When a vacant Al site in krieselite (Al$_2$GeO$_4$F$_2$) is calculated with r²SCAN with HSE06 band edges, the emission FWHM at 300 K for electron capture in charge state -2 is 0.77 eV.

We ran HSE on a H interstitial defect in monoclinic Lu$_6$Ge$_4$O$_{17}$ (#13) and found that its (+/-) level relative to the valence band maximum is 3.85 eV and its (+/-) level's depth below the conduction band minimum is 1.52 eV.